Computed values

compound  symmetry  system  functional  result
Au5InSb2  P21/m, monoclinic  -  DFT (r2SCAN)  average Au Bader charge -0.31 e; average In Bader charge 0.67 e; average Sb Bader charge 0.44 e
P4/mmm SrNb4O6(001) on Fm-3m TiN(100)  -  -  r2SCAN+rVV10  interfacial work of separation 2.54 J m-2; shortest interfacial contact distance 2.11 angstrom; work function difference (film minus the substrate) 0.351 eV
UCo3B2  P6/mmm, hexagonal  -  DFT (r2SCAN)  crystallographic density D_x 11.35 g cm⁻³; decomposition energy (negative if stable) -47 meV/atom; atomisation energy per atom 5.69 eV/atom; density of states at the Fermi energy 0.40 per eV per atom
MgScCu4  F-43m, cubic  in the MgYCu4 lattice  DFT (r2SCAN)  average nearest-neighbor distance 2.674 angstrom; ⟨d⟩ from the Sc site to its 16 NNs 3.006 angstrom
Na4MnO4  P-1, triclinic  -  r2SCAN+U  ΔE_f -1.73 eV/atom
RbTl2AgBr4  Cmcm, orthorhombic  -  r2SCAN+rVV10  V/N 34.8 Å³/atom
Zr2InC MAX phase  P63/mmc, hexagonal  -  DFT (r2SCAN)  real part of the dielectric function at 633 nm 5.6; imaginary permittivity ε″ at 633 nm 18
(S12)(CO2)  P-1, triclinic  -  HSE06+D3  computed E_g 3.21 eV
Mo3ReS6Se2  Pmm2, orthorhombic  -  r2SCAN+D3(BJ)  unit-cell parameter a 3.214 angstrom; lattice parameter b 12.46 angstrom; c-axis lattice parameter 5.563 angstrom
CH8N3O3P  P21, monoclinic  -  r2SCAN+rVV10  first-order pressure coefficient of the electronic gap -105 meV/GPa; computed ∂E_g/∂(ln V) 1.51 eV; bulk modulus (K) 14.4 GPa
MnRh3Ga2  P-3m1, trigonal  (11-20) surface, 6.3 Å thick  hybrid DFT (HSE06)  work function φ 4.59 eV
RuPtGaAl  Pmmm  -  DFT (r2SCAN)  PDOS(E_F) of ruthenium 4d orbitals per eV per atom of Ru 0.34; PDOS(E_F) of platinum 5d orbitals per eV per atom of Pt 0.096; PDOS(E_F) of gallium 4s orbitals per eV per atom of Ga 0.012; PDOS(E_F) of gallium 4p orbitals per eV per atom of Ga 0.096; PDOS(E_F) of aluminum 3p orbitals per eV per atom of Al 0.093
La2Pd5Sn3  Ibam, orthorhombic  -  DFT (r2SCAN)  electric field gradient V_zz at La -1.65 ×10²¹ V/m²; asymmetry parameter η of the La EFG tensor 0.86; magnitude of e²qQ/h at the La site 8.21 MHz; La NQR frequency ν_NQR (highest line) 1.62 MHz
scheelite-type AgTcO4  -  -  hybrid DFT (HSE06)  computed lowest direct bandgap 3.55 eV; crystallographic density D_x 5.11 g cm⁻³; decomposition energy (negative if stable) -126 meV/atom
Tl2AgPaS4  P2/m, monoclinic  -  r2SCAN+rVV10  computed lowest direct bandgap 0.68 eV; computed band gap including spin-orbit coupling 0.49 eV
LaNiB4  I4/mmm, tetragonal  -  DFT (r2SCAN)  2p orbital population per B atom (occupied states) 2.5; B 2p-band center vs. E_F (occupied states) -4.54 eV